Measurements on Na2In2GeSe6 (Cc) find a band gap of 2.47 eV (monoclinic). At the G0W0@r²SCAN level, Na₂In₂GeSe₆ (Cc, No. 9) (structure relaxed with r2SCAN+rVV10) shows a computed bandgap energy of 3.00 eV.
At the HSE level, a ZrCoSi(100) slab (P4/nmm, No. 129) (d_slab = 5.6 Å) shows a computed bandgap energy of 0.00 eV.
According to GW (G0W0@HSE06), ZrNiGe half-Heusler (+1.5% biaxial strain parallel to (001)) has a computed bandgap energy of 1.22 eV.
At the HSE level, BaMg₂O₃ (Immm, No. 71) (-1.5% biaxial strain parallel to (010)) shows a computed bandgap energy of 4.72 eV.
At the HSE level, EuMn₂Sb₂ (P3̄m1, No. 164) shows a computed bandgap energy of 0.44 eV.
At the DD-r²SCANH level, C₆H₆O₇ (P2₁2₁2₁, No. 19) (at 2 GPa) shows a computed bandgap energy of 8.72 eV.
At the HSE level, ZnNiMnTe3 (P21/m) shows a computed bandgap energy of 0.00 eV.
At the r²SCANh level, Ag₇Cd₄SnGe₄S₁₆ (P1, No. 1) shows a computed bandgap energy of 0.94 eV.
According to HSE, AgZnIn₂ (R3̄m, No. 166) has a computed bandgap energy of 0.00 eV.
According to HSE, ordered Cs₀.₂₅K₀.₂₅Rb₀.₅MgP (I4mm, No. 107) ((100) in-plane biaxial strain of +2%, no out-of-plane cell relaxation) has a computed bandgap energy of 2.06 eV.
At the B3LYP level, Ba₄B₁₁O₂₀F (Cmc2₁, No. 36) shows a computed bandgap energy of 6.79 eV.
At the HSE level, a random alloy of Sr₃Fe₃Nb₀.₄Sb₀.₆Si₂O₁₄ (P321, No. 150) shows a computed bandgap energy of 4.06 eV.